Computed values

[r²SCAN+rVV10] Pmmn Ag3Sn(100) on P-3m1 Pr2O2Se(01-11) (remark: this method failed a lab check: work of separation): work of interfacial separation = 0.725 J/m^2
[r2SCAN meta-GGA] CoTa4P in P4/mcc, (110) surface, terminated by half a plane of CoP, with Ta beneath: direction-averaged surface stress (tensile positive) = 3.2 N/m
[r²SCAN with HSE06 band edges] M'-TaLuO4 in P2/c, hydrogen at an interstitial site: (+/-) defect level above the top of the valence band = 4.08 eV, (+/-) defect level below the bottom of the conduction band = 1.67 eV
[r2SCAN meta-GGA] CaPO3 in P21/c: average phonon frequency of the Ca atoms = 215 cm⁻¹, average phonon frequency of the P atoms = 601 cm⁻¹, average phonon frequency of the O atoms = 473 cm⁻¹
[HSE06 hybrid DFT] ZrSi2C3 in Imm2: calculated bandgap energy = 1.11 eV
[r2SCAN meta-GGA] α-quartz GeO2, substitutional yttrium on the germanium site adjacent to substitutional nitrogen on the oxygen site (remark: N_O–Y_Ge can rearrange into a lower defect): (0/-) defect level above the top of the valence band = 2.52 eV, (-/2-) defect level above the top of the valence band = 2.76 eV
[PBEsol+D3] SnMg2SiN4 in I-4: hole effective mass mh* harmonically averaged over directions = 1.004 m0, G_Hill = 69.13 GPa, polycrystalline Young's modulus (Hill) = 179.1 GPa, elastic constant C11 = 226.2 GPa, elastic constant C12 = 95.99 GPa
[r²SCAN+rVV10] CsLaSnSe3 in P21/m: formation energy relative to the convex hull = 28 meV/atom, atomisation energy per atom = 4.29 eV per atom, density = 4.70 g/cm^3, ΔEf with SOC = -1.526 eV per atom
[r2SCAN meta-GGA] PbHgSeTe in P3m1, on the lattice of CdHgSeTe (remark: doubtful: a control may not isolate what it is meant to, or may not be quite as described): softest optical mode frequency at q = 0 (negative if unstable) = -25.71 cm⁻¹
[r2SCAN meta-GGA] Cd2Tm in P6/mmm, (0001) surface, terminated by half a plane of Tm, with 2 Cd beneath: surface energy per unit area = 1.10 J/m^2
[r2SCAN meta-GGA] Zr2Sc in Cmcm: product of resistivity and electron mean free path along the least favourable axis = 18.6 ×10⁻¹⁶ Ω m²
[r2SCAN meta-GGA] Sr3PdZn in P21/m: product of resistivity and electron mean free path along the least favourable axis = 27.4 ×10⁻¹⁶ Ω m²
[r2SCAN meta-GGA] Ga3Zn3Zr2 in Pmmm: real permittivity ε′ at 633 nm = 14, imaginary permittivity ε″ at 633 nm = 18
[r2SCAN meta-GGA] 3C-SiC in F-43m, substitutional nitrogen on the carbon site adjacent to substitutional nitrogen on the carbon site: ΔE relative to the closest pair (lowest found, q = +2, d = 4.36 Å) = -0.18 eV
[r²SCAN+rVV10] Sr2BaGeO in P4/mmm: real permittivity ε′ at 633 nm = 7.7, imaginary permittivity ε″ at 633 nm = 9.7
[r2SCAN meta-GGA] AlAuTa2 in I4/mmm: closest Au–Al contact distance = 2.77 angstrom, shortest Ta–Ta distance = 2.77 angstrom
[r²SCAN+U] Mn3O5F in P-1: volume magnetization μ0M = 1.32 T, spin polarization P at the Fermi energy = 100 %
[MS0] In3PSb2 in P3m1, neutral P-on-In antisite (site 4 of 6), 36-atom cell, from the pure elements (remark: doubtful: it includes the strain energy of another functional's geometry): defect formation energy = 2.59 eV
[HSE06 hybrid DFT] ZnSiN2 in P3m1: E_f = -0.41 eV per atom
[HSE06 hybrid DFT] TaSnCrO6 in P-31c: calculated minimum direct energy gap = 4.17 eV, calculated band gap in the presence of spin-orbit coupling = 4.06 eV
[r²SCAN+U] AlCr4SiS8 in Pmc21: volume = 19.2 Å3/atom
[r²SCAN+rVV10 with HSE06 band edges] BiS2 in C2/m, sulfur-site vacancy, site 4i at 0.42 0 0.47: full width at half maximum of the emission band at 300 K for hole capture at charge -2 = 0.39 eV
[r2SCAN meta-GGA] Ba2Rh4InSn in P-3m1: E_f = -0.45 eV per atom
[r²SCAN+rVV10] C12H12Cl2CoN2 in P-1: calculated bandgap energy = 2.02 eV
[r²SCAN with HSE06 band edges] Sr4RhTaO8 in Cmmm, Ta vacancy, in the growth that favours it most (remark: further charges may be stable): formation energy at the VBM for charge state 0 = 3.64 eV, formation energy at the VBM for charge state -2 = 3.95 eV, formation energy at the VBM for charge state -4 = 7.18 eV, formation energy at the VBM for charge state -5 = 9.29 eV
[r²SCAN+rVV10] Sn2InGeTe4 in P2/m: elastic stiffness constant C44 = 40.4 GPa, elastic stiffness constant C55 = 37.3 GPa, elastic stiffness constant C66 = 28.3 GPa, elastic stiffness constant C15 = -15.4 GPa, elastic stiffness constant C25 = 16.8 GPa, elastic stiffness constant C35 = 0.1 GPa
[HSE06 + SOC] Ga2GeS in I-42d, holes: Seebeck coefficient at 900 K and a carrier concentration of 1e+18 cm⁻³ = 772 μV/K, Seebeck coefficient at 900 K and a carrier concentration of 1e+19 cm⁻³ = 573 μV/K, Seebeck coefficient at 900 K and a carrier concentration of 1e+20 cm⁻³ = 376 μV/K, Seebeck coefficient at 900 K and a carrier concentration of 1e+21 cm⁻³ = 186 μV/K
[r2SCAN meta-GGA] KMoO2(AsO4) in Pnma: b-axis electron effective mass = 1.4 m0, me* along a = 6.2 m0, electron mass parallel to the c-axis = 7.2 m0
[DFT (PBEsol)] InCu3 in P-6m2 (remark: doubtful): N(E) within ~0.2 eV of EF = 0.263 states/eV per atom
[r2SCAN meta-GGA] Y3Au8Al3 in C2/m: volume = 19.6 Å3/atom
[r2SCAN meta-GGA] Pt3OsCe2Si4 in P-4m2: partial DOS of Ce 5d states at EF per eV and Ce atom = 0.43, partial DOS of Ce 4f states at EF per eV and Ce atom = 0.98, partial DOS of Os 5d states at EF per eV and Os atom = 0.30, partial DOS of Pt 5d states at EF per eV and Pt atom = 0.11, partial DOS of Si 3p states at EF per eV and Si atom = 0.18
[r2SCAN meta-GGA] Au4LaGe in Cmcm: optical absorption per unit volume of a small spherical particle in water between 400 and 700 nm = 21 μm²/μm³, optical absorption per unit volume of a small spherical particle in water between 700 and 1350 nm = 5.4 μm²/μm³